compound	symmetry	case	theory	remark	surface energy [J/m2]
Fe3AlSi2	P4/mmm	(110) slab, 3.9 Å film	DFT (PBEsol)	-	2.34
Y2CoMnO6	P21/c	(10-1) surface, ending in O over O and O	r2SCAN+U	-	1.61
HfTiCu	I4mm	(110) slab, 6.4 Å film	DFT (r2SCAN)	-	2.11
elpasolite Cs2NaInCl6	-	(210) slab	DFT (r2SCAN)	-	0.25
MgAgCu2	I-4m2	(100) slab, 5.8 Å film	r2SCAN+D4	-	1.41
KHoTe2	R-3m	(10-17) surface	r2SCAN+rVV10	-	0.47
TiSe	Pnma	(100) slab, terminated by Se over 2 Ti	DFT (r2SCAN)	-	1.21
Sr2ZnWO6	P21/c	(011) surface	DFT (r2SCAN)	-	1.08
KLi2P	P6/mmm	(10-12) slab	DFT (r2SCAN)	-	0.33
Li4Zn3S5	R3m	(11-20) slab	DFT (r2SCAN)	-	0.51
W2N3	Cm	(011) slab	DFT (r2SCAN)	-	2.40
Y2FeCrO6	P21/c	(010) slab	r2SCAN+U	-	1.65
DyAgPb	P63mc	(10-10) slab, terminated by AgPb over 2 Dy	DFT (r2SCAN)	-	1.21
TiGaAl	I41/amd	(001) slab, 12.0 Å film	PET-OMat-S (machine-learned potential)	-	1.57
Nb11WSi11B	Amm2	(120) slab	DFT (r2SCAN)	-	1.73
ordered Cd0.375Zn0.625Br2	C2	(001) slab	r2SCAN+rVV10	-	0.24
Cu8Mg4Ge4NTe15	Cm	(311) slab	DFT (r2SCAN)	-	0.38
LaPdAl3	I4mm	(103) slab	DFT (r2SCAN)	-	1.34
Fe5Co	Cmmm	(021) surface	DFT (r2SCAN)	-	2.76
MgFe6Ge6	P6/mmm	(10-10) slab	DFT (r2SCAN)	-	1.29
Cu3FeS4	I-42m	(101) slab	DFT (r2SCAN)	-	0.63
BaLaNiRuO6	I-4	(100) surface, 5.5 Å film	hybrid DFT (HSE06)	doubtful: the run may have ended in a false, metastable or unconverged electronic or spin state	1.13
Mg2Zn3SeS4	I-4m2	(101) surface	DFT (r2SCAN)	-	0.65
CaCu2Ga2	I4/mmm	(112) slab	DFT (r2SCAN)	-	1.08